Calculated properties

According to r2SCAN+rVV10, I4/mcm W5Si3 (110) grown on R-3m PtCoO2 (0001) has a work of separation of 6.66 J/m², a shortest distance across of 2.44 Å and a contact potential of -0.60 eV.
According to r2SCAN with HSE06 band edges, a nitrogen atom occupying an oxygen lattice site in NaPrO2 in I41/amd (in the growth regime where the defect forms most readily) (remark: further charges may be stable) has a formation energy with Fermi level in mid gap of 1.54 eV.
At the r2SCAN with HSE06 band edges level, interstitial O in B-Nb2O5 in C2/c shows a transition level above valence band (+2/+1) of 1.19 eV, a transition level below conduction band (+2/+1) of 2.88 eV, a transition level above valence band (+1/0) of 1.85 eV, a transition level below conduction band (+1/0) of 2.22 eV, a transition level above valence band (0/-2) of 2.42 eV and a transition level below conduction band (0/-2) of 1.65 eV.
According to HSEsol, SrMgAl2 in R3m has a computed band gap of 0.00 eV.
According to PBE0, an yttrium atom occupying a hafnium lattice site complexed with a tungsten atom occupying a hafnium lattice site in HfZrO4 in Pc (ordered alloy phase) (remark: some electrons of W_Hf–Y_Hf(-4) may be the host's own; some electrons of W_Hf(-3) may be the host's own) has a binding energy (positive if they attract) (W_Hf(-3) + Y_Hf(-1) → W_Hf–Y_Hf(-4)) of -0.22 eV.
According to G0W0@PBE, ZrSe3 in P21/m (based on the r²SCAN-rVV10 crystal structure) has a computed band gap of 1.05 eV. Experimentally, ZrSe3 (P21/m) has an optical gap of 1.2 eV (ZrSe3 type, optical absorption).
At the r²SCAN level, a neutral oxygen interstitial in SrRuIrO6 in P312 (27 atoms per supercell) (remark: doubtful) shows a largest shift of a host atom of 0.825 Å.
According to r2SCAN+U, LaMnFeO5 in Pbam has an energy above hull of 0.0 meV/atom and a density of 5.68 g/cm³.